First-principles data

Compound, Space group, Functional, Volume [A^3/atom]
Rb₃Sc₂AlSb₃H₃, "R3, #146", r²SCAN, 29.9